Computed values

Bi2Te3 (R-3m); PBE+D3(BJ); unit cell volume (hexagonal axes, Z = 3): 504.6 Å³
orthorhombic Cd$_2$AuMg$_3$ (No. 65); r²SCAN; unit cell volume: 234.2 Å³; number of atoms in the cell: 12